First-principles data

Formula  Space group  Method  Result
CNVZr2  C2, monoclinic  PBEsol+DMFT  largest lasting moment of a d shell in the paramagnet 0.226 μB; largest instantaneous moment of a d shell 1.811 μB; mass enhancement of the quasiparticles 1.169
CuFe2Pt  P4/mmm, tetragonal  r²SCAN  mean Bader charge (Fe) 0.52 e; mean Bader charge (Pt) -1.07 e; mean Bader charge (Cu) 0.03 e